DFT results

Calculations on VMo3 (space group Immm, orthorhombic) with DFT-r2SCAN yield a K_0 of 256 GPa.
Calculations on Y2Au2Zn (space group Cmmm, orthorhombic) with DFT-PBEsol yield a K_0 of 78 GPa.